First-principles data

Calculations on Cs3F6Gd (I4/m, no. 87) with DFT-r2SCAN yield a site moments (Gd) of 6.84 μB.

Calculations on LiMn2O6Ti (P1, no. 1) with r2SCAN+U yield a site moments (Ti) of 0.05 μB.

With DFT-r2SCAN, we obtain for CrK2N4V (I-4, no. 82) a site moments (Cr) of 0.75 μB, a site moments (V) of 0.32 μB and a site moments (N) of -0.09 μB.

With DFT-r2SCAN, we obtain for AsAuEu (P6_3/mmc, no. 194) a site moments (Eu) of 6.87 μB and a site moments (As) of -0.04 μB.

With r2SCAN+rVV10, we obtain for CrK3Pu3S8 (R-3m, no. 166) a site moments (Cr) of 2.90 μB and a site moments (Pu) of 4.51 μB.

With r2SCAN+rVV10, we obtain for Ba2GaRh2 (R-3m, no. 166) a site moments (Ba) of 0.04 μB and a site moments (Rh) of 0.03 μB.

With r2SCAN+rVV10, we obtain for PuCl4 (Cmmm) a site moments (Pu) of 3.88 μB.

With DFT-r2SCAN, we obtain for Mn3Ti3S8 (R-3m) a site moments (Ti) of -0.45 μB.